TASK predicts that In4Al2Sb3As3 (P-4m2) (-1.2% biaxial strain in the (001) plane) (remark: doubtful) has an extinction coefficient at 589 nm of 0.365.